{"compound": "tetragonal Li2B4O7", "space_group": "No. 110", "method": "HSEsol", "unit cell volume [Å³]": 927.7, "number of formula units Z": 8}
{"compound": "orthorhombic NbRu2Al6", "space_group": "No. 69", "method": "PET-OMat-S (machine-learned potential)", "unit cell volume [Å³]": 540.5, "number of formula units Z": 4}
{"compound": "rhombohedral CuAl6", "space_group": "No. 148", "method": "GGA-PBEsol", "unit cell volume (hexagonal axes, 21 atoms) [Å³]": 323.2}
{"compound": "monoclinic Mg2RhZn", "space_group": "No. 6", "method": "r²SCAN", "unit cell volume [Å³]": 126.5, "number of atoms in the cell": 8}
{"compound": "tetragonal MgPt2In", "space_group": "No. 139", "method": "PET-OMat-S (machine-learned potential)", "unit cell volume (Z = 2) [Å³]": 135.6}
{"compound": "monoclinic LiFeAs2O7", "space_group": "No. 5", "method": "vdW-DF-C09", "unit cell volume (22 atoms) [Å³]": 258.9}
{"compound": "trigonal Ag3AlGe2", "space_group": "No. 143", "method": "r²SCAN", "unit cell volume [Å³]": 1360, "number of atoms in the cell": 72}
{"compound": "ZnPbP2", "space_group": "I-42d", "method": "HSE", "unit cell volume (Z = 4) [Å³]": 383.2, "volume per atom [Å³]": 23.95}
{"compound": "tetragonal MgTi2Ir3", "space_group": "No. 123", "method": "vdW-DF3-opt2", "unit cell volume (6 atoms) [Å³]": 89.85}
{"compound": "Al3GaSb3As", "space_group": "R3m", "method": "GGA-PBEsol", "unit cell volume (hexagonal axes) [Å³]": 659.8, "number of atoms in the cell": 24, "volume per atom [Å³]": 27.49}
{"compound": "cubic RbZnF3", "method": "GGA-PBE", "unit cell volume (Z = 1) [Å³]": 73.44, "volume per atom [Å³]": 14.69}
{"compound": "Ba4As", "space_group": "Fdd2", "method": "r2SCAN+rVV10", "unit cell volume (Z = 8) [Å³]": 2214}